First-principles data

| Formula | Symmetry | System | Method | Result | measured |
|---|---|---|---|---|---|
| Cs2ZrF6 | P-3m1 | - | r2SCAN, harmonic, at constant volume | harmonic heat capacity at 298 K by r2SCAN 199.8 J/(mol K) | - |
| TiHfC2 | P4/mmm | - | PBEsol | entropy at 298.15 K 65.24 J/(mol K) | - |
| LiErSe2 | R-3m | - | PBEsol, harmonic | ratio of the lowest phonon gap's upper edge to its lower (1 if there is no gap) by PBEsol 1.07; zero-point energy by PBEsol 26.8 meV per atom; vibrational entropy at 298 K by PBEsol 147.6 J/(mol K); harmonic heat capacity at 298 K by PBEsol 95.2 J/(mol K) | - |
| Zr2CN | P4/mmm | - | PBEsol | mean linear thermal expansion coefficient at 300 K 5.841 10⁻⁶/K; mean Grüneisen parameter at 300 K 1.705; heat capacity at constant pressure at 300 K 77.84 J/(mol K); entropy at 298.15 K 69.36 J/(mol K) | - |
| wurtzite ZnS | P6_3mc | - | PBEsol | entropy at 298.15 K 58.82 J/(mol K) | ZnS (phase not stated): standard entropy = 57.76 J/(mol K) (298.15 K) |
| K6Ba3P4 | R3m | - | PBEsol, quasi-harmonic to first order, at constant pressure, with the electrons' part, if any | heat capacity at constant pressure at 300 K by PBEsol 326 J/(mol K) | - |
| Nb5Co3B10 | C2/m | - | a learned potential, quasi-harmonic to first order, at constant pressure, on a structure that the potential relaxed and DFT didn't | heat capacity at constant pressure at 300 K by a learned potential 313 J/(mol K) | - |
| Heusler LuNi2Sn | Fm-3m | - | PET-OMAD-S (machine-learned potential) | lowest optical phonon at the zone centre (negative if imaginary) 97.19 cm⁻¹; mean linear thermal expansion coefficient at 300 K 16.91 10⁻⁶/K; mean Grüneisen parameter at 300 K 2.504; heat capacity at constant pressure at 300 K 100.56 J/(mol K); entropy at 298.15 K 163.96 J/(mol K) | - |
| Cs2Rb3AgSb2 | R-3m | element: Rb | r2SCAN+rVV10, harmonic | ratio of the lowest phonon gap's upper edge to its lower (1 if there is no gap) by r2SCAN 1.23; zero-point energy by r2SCAN 12.3 meV per atom; vibrational entropy at 298 K by r2SCAN 455.2 J/(mol K); mean frequency of Rb's vibrations by r2SCAN 62 cm⁻¹; mean force constant of Rb by r2SCAN 23 N/m; root-mean-square displacement of Rb along one axis at 0 K by r2SCAN 0.0636 Å | - |
| L21 NbRu2Al | - | at 3 GPa | PBEsol | lowest optical phonon at the zone centre (negative if imaginary) 209.4 cm⁻¹; mean linear thermal expansion coefficient at 300 K 5.718 10⁻⁶/K; mean Grüneisen parameter at 300 K 1.716; heat capacity at constant pressure at 300 K 90.88 J/(mol K); entropy at 298.15 K 101.32 J/(mol K) | - |
| Li3TlCl6 | C2/m | - | r2SCAN+rVV10, harmonic, at constant volume | harmonic heat capacity at 298 K by r2SCAN 233 J/(mol K) | - |
| HgBeS2 | R3m | - | PBEsol | entropy at 298.15 K 119.48 J/(mol K) | - |